Within r²SCAN, tetragonal Y<sub>3</sub>Pd<sub>12</sub>Ga in P4/mmm is found to have a field gradient Vzz (Ga) of -1.60 ×10²¹ V/m², a field gradient's asymmetry (Ga) of 0.00, a quadrupole coupling size (Ga) of 6.60 MHz and a highest NQR line (Ga) of 3.30 MHz.
Vacancy-mediated Pb self-diffusion in alpha-PbO (ion charge: 2, path: the easiest) was studied in HSE06 on a learned potential's paths, where its migration barrier equals 1.09 eV.
A Ta–Zr defect pair (TaHf–ZrHf) in orthorhombic HfO<sub>2</sub> in Pca2<sub>1</sub> was studied in HSE06, where its binding energy (positive if they attract) (Fermi level at the host's own trapped hole's level) equals 0.01 eV, its binding energy (positive if they attract) (Fermi level at mid-gap) equals 0.01 eV and its binding energy (positive if they attract) (between neutral defects) equals 0.01 eV.
Within r2SCAN+rVV10, the (100) surface of Cs3AgF4 in Immm (10.1 Å film) is found to have a surface ionization energy of 3.11 eV.
Within r2SCAN with HSE06 band edges, Cr on Zn's site in chalcopyrite ZnSiP2 in I-42d (in the growth that favours it most) is found to have a formation energy with Fermi level at valence band top (charge +2) of 0.36 eV, a formation energy with Fermi level at valence band top (charge +1) of 0.32 eV, a formation energy with Fermi level at valence band top (charge 0) of 0.95 eV and a formation energy with Fermi level at valence band top (charge -1) of 2.38 eV.
trigonal CaRe<sub>3</sub>(OH)<sub>3</sub>S<sub>4</sub>·3H<sub>2</sub>O in P-3 was studied in r2SCAN+rVV10, where its energy above hull equals 0.0 meV/atom, its cohesive energy equals 4.53 eV/atom, its density equals 5.02 g/cm³ and its formation energy with spin-orbit coupling equals -1.188 eV/atom.
tetragonal La<sub>5</sub>In<sub>2</sub>Sb in I4/mcm was studied in r²SCAN, where its field gradient Vzz (In) equals -8.81 ×10²¹ V/m², its field gradient's asymmetry (In) equals 0.37, its quadrupole coupling size (In) equals 164 MHz, its highest NQR line (In) equals 27.1 MHz, its field gradient Vzz (Sb) equals -10.2 ×10²¹ V/m² and its field gradient's asymmetry (Sb) equals 0.00.
Within r²SCAN, YFe2SiP in I4mm is found to have a shear modulus of 86.5 GPa, a Young's modulus of 208 GPa, a Poisson ratio of 0.21, a density of 5.83 g/cm³, a hydrostatic bulk modulus of 117 GPa and a universal anisotropy index of 0.30.
Within r²SCAN, 237Np Mössbauer spectroscopy of orthorhombic CsNpF<sub>4</sub> in Pnma is found to have an isomer shift against NpAl2 (Np) of 37 mm/s.
Within HSE06, monoclinic GeNb<sub>2</sub>Te<sub>4</sub> in P2<sub>1</sub>/c is found to have a computed band gap of 0.19 eV.
monoclinic Y<sub>6</sub>Rh<sub>2</sub>Te<sub>3</sub>S in C2/m was studied in r2SCAN+rVV10, where its mean Bader basin volume (Y) equals 16.2 Å³, its mean Bader basin volume (Rh) equals 33.6 Å³, its mean Bader basin volume (Te) equals 39.7 Å³ and its mean Bader basin volume (S) equals 28.7 Å³.
orthorhombic SrYMg<sub>4</sub>Pt<sub>2</sub> in Amm2 was studied in WC (remark: doubtful: it includes the strain energy of another functional's geometry), where its energy of formation equals -0.62 eV per atom.